Calculated properties

Formula & Symmetry & Case & Method & Result \\
\hline
ScPSe2S2 & P-1 & - & r2SCAN+rVV10 & shear modulus G 13.7 GPa; E 33.8 GPa; ν 0.23; mass density 3.44 g cm⁻³; hydrostatic bulk modulus 18.1 GPa; universal anisotropy factor AU 3.5 \\
RuV2Ge & P2_1/m & - & r2SCAN & n(Ge 4p) per atom summed over filled states 3.0; centre of gravity of the occupied Ge 4p states with respect to the Fermi energy -4.23 eV \\
Ca2Mg2CuP3 & P63/mmc & - & HSE06 + SOC & undoped thermopower at 600 K with ∇T along a 30 uV/K; undoped thermopower at 900 K with ∇T along a 38 uV/K \\
Ag3PSe4 & Pmn2_1 & biaxial ε∥ = +1.6%, (100) plane & r2SCAN+D3(BJ) & computed lowest direct band-gap energy E_dir 0.877 eV \\